Computed values

When EuOH [R-3m] is calculated with HSE, the conventional cell volume (hexagonal axes) is 241.7 Å³, the number of formula units Z is 6 and the volume per atom is 13.43 Å³.
When InB2N3 [P-6m2] is calculated with r²SCAN+rVV10, the cell volume (12 atoms) is 137.4 Å³.
We ran r²SCAN on PbSn2ZnTe4 [Pmm2, No. 25] and found that its volume of the conventional unit cell (8 atoms) is 255.9 Å³.
We ran r²SCAN+D3(BJ) on GaAlAsSb [Pmm2, No. 25] and found that its cell volume is 102.1 Å³ and its number of formula units Z is 1.
We ran CHGNet 0.3.0 (machine-learned potential) on BaPbTiSnO6 [P42/mmc] and found that its unit cell volume is 271.4 Å³ and its number of atoms in the cell is 20.
When Co2GaTaS6 [R3m] is calculated with r²SCAN+rVV10, the cell volume V (hexagonal axes, Z = 12) is 2011 Å³.
We ran r²SCAN on Co6Ru2Al17Ge3 [Amm2] and found that its unit cell volume (56 atoms) is 779.5 Å³ and its volume per atom is 13.92 Å³.
When ScLa2Al2 [Cmmm, No. 65] is calculated with vdW-DF-C09, the volume of the unit cell is 262.5 Å³, the number of atoms in the cell is 10 and the volume per atom is 26.25 Å³.
We ran GGA-PBEsol on Np2Pt2Tl [P4/mbm] (remark: not the ground state) and found that its unit cell volume is 215.5 Å³ and its number of formula units Z is 2.
When CaAg2Se4 [I41/a, No. 88] is calculated with r²SCAN, the conventional cell volume (Z = 4) is 690.3 Å³.
When altaite (PbTe) is calculated with PET-MAD-S 1.6 (machine-learned potential), the volume of the unit cell (Z = 4) is 281.0 Å³.
We ran PET-OMat-S (machine-learned potential) on α-Sn and found that its cell volume (8 atoms) is 294.6 Å³.
We ran r²SCAN on CdSb2O6 [P63/mcm] and found that its volume of the conventional unit cell is 236.7 Å³ and its number of formula units Z is 2.
We ran r²SCAN+rVV10 on CuGa2Te4 [C2, No. 5] and found that its unit cell volume is 399.9 Å³ and its number of formula units Z is 2.
When Y2ZnAl2 [P4/mbm] is calculated with r²SCAN, the volume of the conventional unit cell is 222.4 Å³ and the number of formula units Z is 2.
When InAl3AsSb3 [Cm] is calculated with HSE, the unit cell volume is 462.1 Å³, the number of formula units Z is 2 and the volume per atom is 28.88 Å³.
When Ti2NiPd3Si2Ge2 [C2, No. 5] is calculated with PET-OMat-S (machine-learned potential), the cell volume V (Z = 2) is 308.6 Å³.
When tetragonal Fe2B is calculated with GGA-PBE, the unit-cell volume is 108.0 Å³ and the number of formula units Z is 4.
When MgCd2Cu [Fmmm, No. 69] is calculated with r²SCAN, the cell volume V (16 atoms) is 286.0 Å³ and the volume per atom is 17.87 Å³.
We ran HSE on ordered Ba0.5Sr0.5Cd [R3m, No. 160] and found that its unit cell volume (hexagonal axes, 12 atoms) is 522.0 Å³.
We ran r²SCAN on tetragonal La4Ni3O10 and found that its cell volume is 409.7 Å³ and its number of formula units Z is 2.
We ran MS-B86bl on YAl3 [R-3m] and found that its unit-cell volume (hexagonal axes, Z = 3) is 231.9 Å³.
We ran r²SCAN on Ni2Sc2O7 [Fd-3m] and found that its cell volume V is 843.9 Å³ and its number of atoms in the cell is 88.
When neltnerite (CaMn6SiO12) is calculated with r²SCAN+U, the unit cell volume is 1706 Å³ and the number of formula units Z is 8.